First-principles data

GaAlPAs in Pmm2 by DFT (PBEsol) => unit cell volume 86.03 Å³, number of formula units Z 1, volume per atom 21.51 Å³
Li2InSn in Fm-3m by PET-OMAD-S (machine-learned potential) => unit cell volume 303.6 Å³, number of atoms in the cell 16
W2Hf3C5 in R-3m by DFT (PBEsol) => unit cell volume (hexagonal axes, Z = 3) 340.2 Å³
MnAu2 in I4/mmm by TM => unit cell volume 96.59 Å³, number of atoms in the cell 6
Mn2Co4In5Ga in I4/mmm by DFT (PBEsol) => unit cell volume 352.5 Å³, number of formula units Z 2
MgPt2In in I4/mmm by r2SCAN meta-GGA => unit cell volume 131.9 Å³, number of formula units Z 2
ZrTe in F-43m by optB86b-vdW => unit cell volume (8 atoms) 271.2 Å³
Au8ZnIn2 in Immm by r2SCAN meta-GGA => unit cell volume (22 atoms) 414.0 Å³
H2CdO2 in Cm by DFT (PBEsol) => unit cell volume 195.6 Å³, number of atoms in the cell 20
MoB-type WB by r2SCAN meta-GGA => unit cell volume (16 atoms) 165.4 Å³
SnGeP2 in Ima2 by r2SCAN meta-GGA => unit cell volume 323.0 Å³, number of formula units Z 4
NdIr4B4 in P4_2/n by DFT (PBE) => unit cell volume 235.8 Å³, number of atoms in the cell 18
BaMoBiO6 in P312 by DFT (PBEsol) => unit cell volume (Z = 1) 147.6 Å³, volume per atom 16.40 Å³
TaNbMoPd in F-43m by WC => unit cell volume 262.3 Å³, number of formula units Z 4
ZrNbCSi in P-3m1 by DFT-LDA => unit cell volume 116.4 Å³, number of atoms in the cell 8
TaOsIr in I4_1/amd by r2SCAN meta-GGA => unit cell volume (Z = 8) 365.3 Å³
Sr4Al6O12Te in I-43m by DFT (PBEsol) => unit cell volume (46 atoms) 824.4 Å³
antifluorite Mg2Ge in Fm-3m by DFT (PBEsol) => unit cell volume 257.1 Å³, number of formula units Z 4
YClBr2 in C2/m by r2SCAN+D3(BJ) => unit cell volume (16 atoms) 540.7 Å³
ordered Si0.5Ge0.5O2 in P2_1/c by PET-OMat-S (machine-learned potential) => unit cell volume 106.4 Å³, number of atoms in the cell 12
Hf6Ni2CO in C2/m by DFT (PBEsol) => unit cell volume (Z = 2) 307.8 Å³
KInSe2 in C2/c by r2SCANh => unit cell volume 2050 Å³, number of atoms in the cell 64
Ni5Au in P4/mmm by DFT (PBEsol) => unit cell volume (Z = 1) 69.52 Å³, volume per atom 11.59 Å³
Zn4SiGe3As8 in C2 by r2SCAN meta-GGA => unit cell volume 717.5 Å³, number of formula units Z 2